Computed values

| compound | space group | theory | remark | electro-optical coefficient r13 [pm/V] | electro-optical coefficient r51 [pm/V] | electro-optical coefficient r23 [pm/V] | electro-optical coefficient r33 [pm/V] | electro-optical coefficient r42 [pm/V] |
|---|---|---|---|---|---|---|---|---|
| Al2GeO4 | Ama2 | r2SCAN | signs depend on the cell's orientation | 2.40 | 2.30 | 1.79 | 1.34 | 0.97 |